According to LDA, the W3Ge2Si4 (001) surface (C2/m, #12) (t_film = 13.7 Å) has a vacuum work function of 4.6 eV.
According to r²SCAN, the (100) surface of WMo5 (C2/m) (7.7 Å film) has a vacuum work function of 4.2 eV.
At the GGA-PBE level, the LaIr2B2 (111) surface (Fddd, #70) shows a vacuum work function of 2.7 eV.
At the PBE+D3(BJ) level, the Li3Al2 (0001) surface (R-3m, #166) (t_film = 9.4 Å) shows a vacuum work function of 4.2 eV.
According to r²SCAN, the NiCu2Al (110) surface (F-43m, #216) (t_film = 8.1 Å) has a vacuum work function of 4.8 eV.
At the r²SCAN level, the CsCl-type PdBe (210) surface shows a vacuum work function of 4.6 eV.
At the optB88-vdW level, the (100) surface of TiNiGe2 (Pmn21) (5.8 Å film) shows a vacuum work function of 4.5 eV.
At the GGA-PBEsol level, the (100) surface of manganese phosphide (MnP) (Pnma, #62) (t_film = 7.7 Å) shows a vacuum work function of 4.9 eV.
According to GGA-PBEsol, the (10-11) surface of Mg3Cd (P63/mmc) (11.0 Å film) has a vacuum work function of 3.8 eV.
At the GGA-PBE level, the (111) surface of Co (Fm-3m) (no spin) shows a vacuum work function of 5.2 eV. When Co (fcc, Fm-3m) is measured, the work function is 5 eV.
According to WC, a nanosheet of Zr3SnS8 (P-3m1, #164) (number of layers: 2) (remark: doubtful) has a vacuum work function of 6.5 eV.
According to r²SCAN, the (10-1) surface of MoP2 (C2/m) has a vacuum work function of 5.2 eV.